triclinic Ba$_{2}$BiIrO$_{6}$ (space group P$\bar{1}$, no. 2) was studied in r2SCAN meta-GGA, where its bulk-to-shear modulus ratio equals 3.24, its longitudinal speed of sound equals 4.81 km/s, its shear sound velocity equals 2.25 km/s, its Debye velocity equals 2.53 km/s, its characteristic Debye temperature Θ equals 304 K and its κ$_{min}$ equals 0.84 W/m·K.

B3 BeTe (110) on a tetragonal ZnSnP$_{2}$ (110) substrate was studied in r2SCAN+rVV10, where its work of separation W$_{sep}$ equals 1.53 J/m2, its closest approach of atoms across the junction equals 2.12 angstrom and its interface dipole equals -0.12 eV.

Within r2SCAN meta-GGA, orthorhombic CaBiO$_{2}$I (space group Cmcm, no. 63) is found to have a G-modulus of 21.6 GPa, an E-modulus of 55.8 GPa, a Poisson's ratio ν of 0.29, a crystal density of 6.23 g/cm³, a K of 40.9 GPa and a universal anisotropy of 2.2.

the Al$_{0.3125}$In$_{0.6875}$As/GaSb$_{0.75}$As$_{0.25}$ heterojunction on AlP$_{0.1875}$Sb$_{0.8125}$(110) was studied in HSE06+SOC, where its ΔE$_{c}$ (GaSb0.75As0.25 relative to Al0.3125In0.6875As) equals 0.315 eV, its ΔE$_{v}$ (Al0.3125In0.6875As relative to GaSb0.75As0.25) equals -0.647 eV, its calculated band gap E$_{g}$ of Al0.3125In0.6875As equals 0.793 eV and its calculated band gap E$_{g}$ of GaSb0.75As0.25 equals 0.460 eV.

Within r2SCAN+DMFT at 600 K with a fixed double counting, paramagnetic, FeGaGe (space group Fddd) is found to have a charge gap of the paramagnetic DMFT solution of 0.0 eV, a largest DMFT instantaneous on-site magnetic moment (z component) of 1.90 μB and a DMFT long-time local moment along one axis in the paramagnetic state, maximum over sites of 0.90 μB.

Within r2SCAN+rVV10 with HSE06 band edges, C2221 BaNb2O6(021) on Fd-3m Si(100) is found to have a ΔE$_{v}$ (BaNb$_{2}$O$_{6}$ relative to Si) of -3.43 eV and a ΔE$_{c}$ (BaNb$_{2}$O$_{6}$ relative to Si) of -0.206 eV.

Within r2SCAN+U, rhombohedral CuCo$_{5}$O$_{8}$ (space group R$\bar{3}$m, no. 166) is found to have a formation energy from the elements of -1.21 eV/atom.

rhombohedral Sc$_{2}$CuAl$_{3}$ (space group R$\bar{3}$m, no. 166) was studied in r2SCAN meta-GGA, where its average self-force constant of Sc equals 100 N/m, its average self-force constant of Cu equals 79 N/m and its average self-force constant of Al equals 124 N/m.

Al2BP2As (space group I-4m2) was studied in PET-OMat-S (machine-learned potential), where its G$_{H}$ equals 52.43 GPa, its E$_{VRH}$ equals 132.3 GPa, its elastic tensor component C$_{11}$ equals 165.7 GPa, its elastic tensor component C$_{12}$ equals 36.29 GPa, its elastic tensor component C$_{13}$ equals 65.64 GPa and its elastic tensor component C$_{33}$ equals 170.8 GPa.

Within r2SCAN meta-GGA, tetragonal Li$_{4}$TeS (space group P4/mmm, no. 123) is found to have an energy above the convex hull of 45 meV per atom, an E$_{coh}$ per atom of 3.23 eV/atom, a crystal density of 2.73 g/cm³ and a SOC-corrected formation energy of -1.304 eV/atom.

La2RhGe (space group Amm2) was studied in r2SCAN meta-GGA, where its G-modulus equals 16.4 GPa, its E-modulus equals 45.6 GPa, its Poisson's ratio ν equals 0.39, its crystal density equals 7.40 g/cm³, its K equals 65.4 GPa and its universal anisotropy equals 1.7.

Within HSE12, trigonal Mg$_{3}$Hg$_{3}$Se$_{4}$Te$_{2}$ (space group P3m1, no. 156) is found to have a calculated minimum direct band gap of 0.649 eV.

Within r2SCAN+rVV10, trigonal Sn$_{3}$TeSe$_{2}$ (space group P$\bar{3}$m1, no. 164) is found to have a NN Sn–Se separation of 3.00 angstrom and a NN Sn–Te separation of 3.14 angstrom.

orthorhombic La$_{5}$Sn$_{2}$C$_{2}$ (space group Pbam, no. 55) was studied in r2SCAN meta-GGA, where its 5p orbital population per Sn atom (occupied states) equals 3.0, its DOS-weighted average of E − E$_{F}$ over occupied Sn 5p states equals -1.53 eV, its 2p orbital population per C atom (occupied states) equals 3.0 and its DOS-weighted average of E − E$_{F}$ over occupied C 2p states equals -3.92 eV.

paracelsian-type SrGa$_{2}$Si$_{2}$O$_{8}$ was studied in r2SCAN meta-GGA, where its 2p orbital population per O atom (occupied states) equals 5.1 and its DOS-weighted average of E − E$_{VBM}$ over occupied O 2p states equals -2.18 eV.

C14H12CoN4O2 (space group C2/c) was studied in r2SCAN+rVV10, where its G-modulus equals 3.9 GPa, its E-modulus equals 10.8 GPa, its Poisson's ratio ν equals 0.38, its crystal density equals 1.62 g/cm³, its K equals 12.6 GPa and its universal anisotropy equals 4.0.

Within r2SCAN meta-GGA, orthorhombic Ba$_{3}$Hg$_{10}$In (space group Immm, no. 71) is found to have a G-modulus of 9.8 GPa, an E-modulus of 26.9 GPa, a Poisson's ratio ν of 0.38, a crystal density of 10.5 g/cm³, a K of 35.7 GPa and a universal anisotropy of 1.4.

tetragonal LiAgAl$_{2}$Te$_{4}$ (space group I$\bar{4}$, no. 82) was studied in r2SCAN+rVV10, where its elastic stiffness constant C$_{11}$ equals 54.1 GPa, its elastic stiffness constant C$_{12}$ equals 30.5 GPa, its elastic stiffness constant C$_{13}$ equals 34.3 GPa, its elastic stiffness constant C$_{33}$ equals 51.8 GPa, its elastic stiffness constant C$_{44}$ equals 22.3 GPa and its elastic stiffness constant C$_{66}$ equals 19.8 GPa.

Within r2SCAN meta-GGA, Y2Cu7Al3 (space group P2/m) is found to have a 4d orbital population per Y atom (occupied states) of 2.3, a DOS-weighted average of E − E$_{F}$ over occupied Y 4d states of -2.36 eV, a 3d orbital population per Cu atom (occupied states) of 9.7, a DOS-weighted average of E − E$_{F}$ over occupied Cu 3d states of -3.35 eV, a 3p orbital population per Al atom (occupied states) of 2.7 and a DOS-weighted average of E − E$_{F}$ over occupied Al 3p states of -3.20 eV.

orthorhombic V$_{3}$SiO (space group Cmcm, no. 63) was studied in HSE06 hybrid DFT, where its formation energy from the elements equals -1.08 eV/atom.

rhombohedral CaCuF$_{6}$ (space group R$\bar{3}$, no. 148) (+1.6% biaxial strain parallel to (0001), zero out-of-plane strain) was studied in HSE06 hybrid DFT, where its magnetic moment equals 0.12 Bohr magnetons per atom.

Within r2SCAN meta-GGA, cubic YSn$_{3}$ is found to have a crystal density of 7.14 g/cm³, a ΔE vs. competing phases of 82 meV per atom, an E$_{coh}$ per atom of 3.87 eV/atom and a DOS at E$_{F}$ of 0.60 per eV per atom.

Within r2SCAN meta-GGA, SrPdPtGa5 (space group Imm2) is found to have a ⟨q$_{Bader}$⟩(Sr) of 1.41 e, a ⟨q$_{Bader}$⟩(Pd) of -1.02 e, a ⟨q$_{Bader}$⟩(Pt) of -1.44 e and a ⟨q$_{Bader}$⟩(Ga) of 0.21 e.

Within r2SCAN meta-GGA, Mg2Zr2Zn (space group I4/mmm) is found to have a ⟨q$_{Bader}$⟩(Mg) of 0.90 e, a ⟨q$_{Bader}$⟩(Zr) of -0.33 e and a ⟨q$_{Bader}$⟩(Zn) of -1.15 e.

La3Ga2CrO9 (space group P-3m1) was studied in r2SCAN+U, where its mean Bader atomic volume of lanthanum equals 17.6 Å³, its mean Bader atomic volume of gallium equals 6.2 Å³, its mean Bader atomic volume of chromium equals 7.0 Å³ and its mean Bader atomic volume of oxygen equals 11.4 Å³.

orthorhombic CaMg$_{6}$Ga$_{6}$ (space group Immm, no. 71) was studied in r2SCAN meta-GGA, where its bare plasma frequency ω$_{pl}$ equals 6.36 eV, its r.m.s. Fermi speed equals 10.1 ×10⁵ m/s, its product of electrical resistivity ρ and carrier mean free path λ equals 13.4 ×10⁻¹⁶ Ω m², its lowest plasma frequency ω$_{p}$ equals 4.47 eV, its plasma frequency along the direction where it is highest equals 7.26 eV and its resistivity × MFP along the best axis equals 11.4 ×10⁻¹⁶ Ω m².

A sheet of CoCl3 (space group P-31m) (2 layers) was studied in rVV10, where its cleaving energy equals 0.28 J/m2.

Within r2SCAN+rVV10, tetragonal SbF$_{3}$ (antimony trifluoride) (space group P4/nmm, no. 129) is found to have an E$_{vac}$ − E$_{CBM}$ (monolayer) of 2.69 eV, a layer thickness between outermost atomic planes of 3.11 angstrom, a monolayer strain on release from the crystal of -0.2 %, a stacking period per layer in the parent crystal of 4.98 angstrom and a nearest atom-pair distance across the interlayer gap of 3.08 angstrom.

Within HSE06 hybrid DFT, the monoclinic Ba$_{2}$Ga$_{2}$SiO$_{7}$(100) surface (space group P2$_{1}$, no. 4) (terminated by half a plane of Ba over O, from the bulk band edges) is found to have an E$_{vac}$ − E$_{VBM}$ of 3.58 eV.

TbNi2In (space group Pmma) was studied in r2SCAN meta-GGA, where its average energy of a set of vacancies equals 1.24 eV.

tetragonal ScTiCu$_{4}$Zn$_{2}$ (space group P4/mmm, no. 123) was studied in r2SCAN meta-GGA, where its spectral reflectance R(λ) at 450 nm equals 38 %, its spectral reflectance R(λ) at 550 nm equals 41 %, its spectral reflectance R(λ) at 633 nm equals 48 % and its spectral reflectance R(λ) at 650 nm equals 50 %.

Within r2SCAN+rVV10, rhombohedral KTlAl$_{2}$Br$_{8}$ (space group R$\bar{3}$, no. 148) is found to have a calculated lowest direct bandgap of 4.95 eV and a calculated band gap with SOC of 4.21 eV.